At the r2SCAN+D4 level, SiS2O8 (R-3c) shows a computed minimum direct band gap of 6.66 eV.

At the hybrid DFT (HSE06) level, Cr2GaCsO8 (P-3m1) shows a computed minimum direct band gap of 3.93 eV.